Q: What does r2SCAN+rVV10 give for the random-alloy phase of GaTeSe (Se content 11.4%) (space group P6<sub>3</sub>/mmc, #194)?
A: The heat of mixing is 5.4 meV per atom, the mixing enthalpy interaction parameter is 0.108 eV per shared site, the ρ<sub>calc</sub> is 5.34 g/cc and the excess volume over the linear Vegard interpolation between end members is 0.4 %.

Task: estimate the r2SCAN+rVV10 result for the random-alloy phase of BN<sub>0.964</sub>Sb<sub>0.036</sub> (space group P2<sub>1</sub>/m, #11) (remark: The cell didn't keep the structure that is given, since its atoms moved up to 2.7 Å from their sites and it was strained by 63%, so its values are those of a distorted form).
Answer: heat of mixing 61.8 meV per atom, mixing enthalpy interaction parameter 3.588 eV per shared site, ρ<sub>calc</sub> 2.36 g/cc and excess volume over the linear Vegard interpolation between end members 56.8 %

Q: What does DFT (r2SCAN) give for the random-alloy phase of (Ga<sub>0.75</sub>Al<sub>0.25</sub>)<sub>2</sub>O<sub>3</sub> (space group C2/m, #12)?
A: The heat of mixing is 3.9 meV per atom, the mixing enthalpy interaction parameter is 0.052 eV per shared site, the ρ<sub>calc</sub> is 5.40 g/cc and the excess volume over the linear Vegard interpolation between end members is 0.0 %.

Q: What does DFT (r2SCAN) give for a random alloy of CaLu1.25Al0.75O4 (space group Pnma)?
A: The heat of mixing is 69.3 meV per atom, the mixing enthalpy interaction parameter is 1.034 eV per shared site, the ρ<sub>calc</sub> is 6.87 g/cc and the excess volume over the linear Vegard interpolation between end members is 1.8 %.

Task: estimate the DFT (r2SCAN) result for a random alloy of NiPt0.25Fe0.75 (space group P4/mmm).
Answer: heat of mixing -29.2 meV per atom, mixing enthalpy interaction parameter -0.312 eV per shared site, net spin magnetization 1.53 μ_B/atom, ρ<sub>calc</sub> 10.56 g/cc and excess volume over the linear Vegard interpolation between end members 1.0 %

Q: What does DFT (r2SCAN) give for the random-alloy phase of Y<sub>3.833</sub>In<sub>2.167</sub>WO<sub>12</sub> (space group R-3, #148)?
A: The heat of mixing is 11.4 meV per atom, the mixing enthalpy interaction parameter is 0.156 eV per shared site, the ρ<sub>calc</sub> is 6.42 g/cc and the excess volume over the linear Vegard interpolation between end members is 0.7 %.

Task: estimate the DFT (r2SCAN) result for the random-alloy phase of Ti<sub>2.5</sub>Sc<sub>2.5</sub>Si<sub>3</sub> (space group P6<sub>3</sub>/mcm, #193).
Answer: heat of mixing 70.4 meV per atom, mixing enthalpy interaction parameter 0.451 eV per shared site, ρ<sub>calc</sub> 3.78 g/cc and excess volume over the linear Vegard interpolation between end members -0.3 %